Computed values

Q: What does r2SCAN shifted to the HSE06 gap with spin–orbit coupling give for La$_3$BiO$_4$Cl$_4$ [#38]?
A: The index of refraction along a at a wavelength of 589 nm is 2.15, the refractive index at 589 nm for light polarized along b is 2.14 and the index of refraction along c at a wavelength of 589 nm is 2.07.

Task: estimate the r2SCAN+rVV10 result for Si$_2$SeS$_3$ [#8].
Answer: second-order elastic constant C$_{11}$ 19.9 GPa, second-order elastic constant C$_{12}$ 2.4 GPa, second-order elastic constant C$_{13}$ 5.1 GPa, second-order elastic constant C$_{22}$ 126 GPa, second-order elastic constant C$_{23}$ 1.4 GPa and second-order elastic constant C$_{33}$ 20.5 GPa

Task: estimate the r2SCAN+rVV10 result for Na$_3$YNp$_2$Se$_6$ [#12].
Answer: mean atomic volume 26 Å^3/atom

Task: estimate the CHGNet 0.3.0 (machine-learned potential) result for CrBi$_4$Te$_7$ [#12].
Answer: mean atomic volume 33 Å^3/atom

Q: What does r2SCAN+rVV10 give for C$_{10}$H$_{17}$Cl$_3$CuN$_4$O [#2]?
A: The magnetic moment per atom is 0.0 μB/atom.

Task: estimate the LDA result for ScPt$_3$Al$_2$ [#194].
Answer: density of states within about 0.4 eV of the Fermi energy 0.307 states/eV per atom

Task: estimate the r2SCAN+D3 result for Be$_2$C [#225].
Answer: calculated energy gap 1.5 eV

Q: What does PBEsol give for CsRb$_2$MgBr$_5$ [#71]?
A: The lowest zone-centre optic mode frequency (negative when imaginary) is 35.70 cm⁻¹, the average ε$_∞$ is 2.890 and the isotropically averaged refractive index n(λ → ∞) is 1.700.